## Br₆CsHRu (space group No. 2)
r2SCAN+rVV10 shifted to the HSE06 gap results
principal refractive index at 589 nm (33° from b): 2.90
refractive index at 589 nm nearly normal to the bc plane: 2.28
n (λ = 589 nm, E at 38° to c): 3.60

## Br₈MgMn₃ (space group No. 166)
r2SCAN+U+rVV10 shifted to the HSE06 gap results
ordinary refractive index at 589 nm: 1.98
refractive index for 589 nm light polarised parallel to the c-axis: 1.93

## BaHI₂K (space group No. 129)
r2SCAN+rVV10 shifted to the HSE06 gap results
ordinary refractive index at 589 nm: 1.95
refractive index for 589 nm light polarised parallel to the c-axis: 1.94

## LiPuS₄Sb (space group No. 74)
r2SCAN+rVV10 shifted to the HSE06 gap results
n (E ∥ a, λ = 589 nm): 2.72
refractive index for 589 nm light polarised parallel to the b-axis: 2.90
refractive index for 589 nm light polarised parallel to the c-axis: 2.61

## NaRuCl5 (space group C2/c)
r2SCAN+rVV10 shifted to the HSE06 gap results
refractive index at 589 nm in a direction 33° from the a axis: 2.35
n (λ = 589 nm, E at 49° to c): 2.46
refractive index for 589 nm light polarised parallel to the b-axis: 3.00

## Mg₃N₄W (space group No. 31)
r2SCAN shifted to the HSE06 gap results
n (E ∥ a, λ = 589 nm): 2.25
refractive index for 589 nm light polarised parallel to the b-axis: 2.24
refractive index for 589 nm light polarised parallel to the c-axis: 2.28

## Ba₂CaO₁₄Si₄V₂ (space group No. 1)
r2SCAN+U shifted to the HSE06 gap results
refractive index at 589 nm in a direction 31° from the a axis: 1.71
principal refractive index at 589 nm (37° from b): 1.73
n (λ = 589 nm, E at 34° to c): 1.80

## Bi₃O₁₄Ta₃Zn₂ (space group No. 166)
r2SCAN shifted to the HSE06 gap results
ordinary refractive index at 589 nm: 2.42
refractive index for 589 nm light polarised parallel to the c-axis: 2.51

## Ca₃CoO₆Rh (space group No. 2)
r2SCAN+U shifted to the HSE06 gap results
n (λ = 589 nm, E at 38° to c): 1.70
principal refractive index at 589 nm (38° from b): 2.06
n (λ = 589 nm, E at 52° to c): 2.86

## thallium(III) arsenate (space group No. 63)
r2SCAN shifted to the HSE06 gap results
n (E ∥ a, λ = 589 nm): 1.99
refractive index for 589 nm light polarised parallel to the b-axis: 2.06
refractive index for 589 nm light polarised parallel to the c-axis: 2.05

## La₂Ni₂O₅ (space group No. 84)
r2SCAN+U shifted to the HSE06 gap results
ordinary refractive index at 589 nm: 2.26
refractive index for 589 nm light polarised parallel to the c-axis: 2.43

## bismuth(III) oxide (space group No. 60)
r2SCAN+rVV10 shifted to the HSE06 gap results
n (E ∥ a, λ = 589 nm): 2.35
refractive index for 589 nm light polarised parallel to the b-axis: 2.51
refractive index for 589 nm light polarised parallel to the c-axis: 2.51
experiment: Bi2O3 (P21/c): refractive index 2.48 (at 580 nm), refractive index 2.45 (at 589 nm)

## delta-rubidium lead iodide
r2SCAN shifted to the HSE06 gap+SOC results
n (E ∥ a, λ = 589 nm): 2.47
refractive index for 589 nm light polarised parallel to the b-axis: 2.60
refractive index for 589 nm light polarised parallel to the c-axis: 2.49

## AuLa₃Se₇Si (space group No. 173)
r2SCAN+rVV10 shifted to the HSE06 gap results
ordinary refractive index at 589 nm: 3.09
refractive index for 589 nm light polarised parallel to the c-axis: 2.97

## Br₈Mn₂Rb₃Tl (space group No. 164)
r2SCAN+U+rVV10 shifted to the HSE06 gap results
ordinary refractive index at 589 nm: 1.78
refractive index for 589 nm light polarised parallel to the c-axis: 1.85

## perovskite-type RbNbO3 (space group Amm2)
r2SCAN shifted to the HSE06 gap results
n (E ∥ a, λ = 589 nm): 2.24
refractive index for 589 nm light polarised parallel to the b-axis: 2.22
refractive index for 589 nm light polarised parallel to the c-axis: 2.10

## AcO₃Rb₃ (space group No. 74)
r2SCAN+rVV10 shifted to the HSE06 gap results
n (E ∥ a, λ = 589 nm): 1.86
refractive index for 589 nm light polarised parallel to the b-axis: 1.82
refractive index for 589 nm light polarised parallel to the c-axis: 1.90

## wurtzite indium arsenide (space group No. 186)
r2SCAN+rVV10 shifted to the HSE06 gap results
ordinary refractive index at 589 nm: 3.62
refractive index for 589 nm light polarised parallel to the c-axis: 3.59
experiment: InAs (F-43m): refractive index 3.42 (at 10000 nm, 300 K), refractive index 3.51 (300 K, infrared)

## Ga₂LiNbO₆ (space group No. 15)
r2SCAN shifted to the HSE06 gap results
refractive index for 589 nm light polarised parallel to the b-axis: 1.93
refractive index at 589 nm in a direction 16° from the a axis: 1.98
n (λ = 589 nm, E at 26° to c): 2.09

## Li₂O₆PaPu (space group No. 148)
r2SCAN shifted to the HSE06 gap results
ordinary refractive index at 589 nm: 2.15
refractive index for 589 nm light polarised parallel to the c-axis: 2.19

## Br₄K₃Tl (space group No. 139)
r2SCAN+rVV10 shifted to the HSE06 gap results
ordinary refractive index at 589 nm: 1.85
refractive index for 589 nm light polarised parallel to the c-axis: 1.81

## AgB₄FO₆ (space group No. 5)
r2SCAN shifted to the HSE06 gap results
refractive index at 589 nm approximately along c*: 1.51
refractive index for 589 nm light polarised parallel to the b-axis: 1.60
refractive index at 589 nm in a direction 5° from the a axis: 1.61

## LiPSe₂ (space group No. 9)
r2SCAN shifted to the HSE06 gap results
refractive index at 589 nm in a direction 36° from the a axis: 3.00
refractive index for 589 nm light polarised parallel to the b-axis: 3.47
n (λ = 589 nm, E at 14° to c): 4.01

## Ba₂K₃NpSe₆ (space group No. 12)
r2SCAN+rVV10 shifted to the HSE06 gap results
refractive index for 589 nm light polarised parallel to the b-axis: 2.10
refractive index at 589 nm in a direction 46° from the a axis: 2.25
n (λ = 589 nm, E at 27° to c): 2.28